r2SCAN run on Pt7ZnGe2 (I4/mmm, #139) finished: unit cell volume (Z = 2) = 317.4 Å³, volume per atom = 15.87 Å³
r²SCAN+rVV10 run on Y2Sc2InN5 (Immm, #71) finished: unit-cell volume (20 atoms) = 258.2 Å³
r2SCAN run on CaBi2Se4 (Pm, #6) finished: unit-cell volume (Z = 2) = 412.4 Å³
PBEsol run on La3IrNi2Sn3 (P-62m) finished: cell volume V = 196.2 Å³, number of formula units Z = 1
GFN1-xTB (tight binding) run on AgCuAuI2Br2 (Ama2, #40) finished: volume of the conventional unit cell (Z = 4) = 893.9 Å³
r2SCAN run on PIO4 (C2/c, #15) finished: volume of the conventional unit cell (Z = 4) = 357.6 Å³, volume per atom = 14.90 Å³
r2SCAN run on TaZnCN (P3m1, #156) finished: conventional cell volume (4 atoms) = 46.28 Å³
PBEsol run on rocksalt stannous sulfide (Fm-3m, #225) finished: volume of the unit cell = 187.9 Å³, number of atoms in the cell = 8
r²SCAN+SOC run on PtCuPS2 (Cmc21, #36) finished: cell volume V (Z = 4) = 331.5 Å³
PBEsol run on Pd7Ag4 (C2/m, #12) finished: volume of the unit cell (22 atoms) = 334.6 Å³, volume per atom = 15.21 Å³
PET-OMAD-S (machine-learned potential) run on Sc3BiTe2 (Immm, #71) finished: conventional cell volume (Z = 2) = 298.4 Å³
PBEsol run on Cd4HgZnTe6 (P3m1) finished: cell volume V (12 atoms) = 398.2 Å³
TM run on TiPtIn (P63/mmc) finished: unit cell volume = 102.6 Å³, number of atoms in the cell = 6
r²SCAN+rVV10 run on RbTl3O2F4 (Pmc21, #26) finished: cell volume V (20 atoms) = 336.4 Å³
MACE-MPA-0+D3(BJ) (machine-learned potential) run on CsSbO2 (C2/c, #15) (remark: doubtful: it relaxed to a cell whose proportions differ from the given one's by over 8%) finished: cell volume V (16 atoms) = 373.7 Å³
PET-OMat-S (machine-learned potential) run on Ti6NiS2 (P-62m) finished: cell volume = 131.6 Å³, number of formula units Z = 1, volume per atom = 14.62 Å³